DFT results

## K2HgTe2 (C2/m)
r2SCAN meta-GGA results
cell volume (10 atoms): 440.4 Å³
volume per atom: 44.04 Å³

## mercury cadmium oxide HgCdO<sub>2</sub> (C2/m)
r2SCAN meta-GGA results
cell volume: 129.0 Å³
number of formula units Z: 2
volume per atom: 16.12 Å³

## α-beryllium chloride (Ibam)
PET-OMATPES (a learned potential that was trained on r2SCAN), at its own relaxed structure and not DFT's results
unit cell volume (Z = 4): 283.1 Å³
volume per atom: 23.59 Å³

## Mo(OH)<sub>3</sub> (P-1)
GGA-PBE results
volume of the conventional unit cell: 117.3 Å³
number of atoms in the cell: 14
volume per atom: 8.380 Å³